1. IrRuTiO6 (P42nm, #102): DFT (r2SCAN) highest magnetic moment on any atom 0.88 Bohr magnetons, spontaneous magnetization 0.12 T, absolute DOS spin polarization at EF 21 %, energy change from FM to the most stable non-FM ordering 57 meV per magnetic atom
2. TiSiO4 (I-4m2, #119): DFT (r2SCAN) mean nearest-neighbour distance 1.649 angstrom, average nearest-neighbor distance at the 4-coordinate Ti site 1.801 angstrom
3. LaIO4 (Pc, #7): r2SCAN, of the electrons alone, at long wavelengths optical anisotropy Δn 0.097, optical refractive index 2.067
4. β-Ge3N4 (P63/m), +3% biaxial strain in the (0001) plane: DFT (r2SCAN) static dielectric constant κ 10; vs measured: Ge3N4 (phase not stated): static permittivity 6.5 (film)
5. ScKO2 (R-3m, #166): PET-OMAD-S (machine-learned potential) elastic constant C44 45.57 GPa, Poisson's ratio (Voigt–Reuss–Hill average) 0.241, polycrystalline P-wave velocity 7.223 km/s, transverse sound velocity vt of the polycrystalline aggregate 4.222 km/s, Debye temperature from elastic constants 586.4 K
6. Cu3NiPt2 (P-3m1, #164): MACE-MPA-0 (machine-learned potential) arithmetic mean of the Voigt and Reuss shear moduli 69.51 GPa, VRH-averaged elastic modulus E 184.5 GPa, elastic constant C11 306.5 GPa, elastic constant C12 138.1 GPa, elastic constant C13 112.5 GPa, elastic constant C33 270.1 GPa
7. Re2MnO8 (C2/m, #12): r2SCAN+rVV10 mean atomic volume 14 Å^3/atom
8. NaCl, at 8 GPa: GW (G₀W₀@PBE) calculated Eg^dir 8.942 eV; vs measured: NaCl (Fm-3m) at ambient pressure: band gap 9.0 eV (approximate value)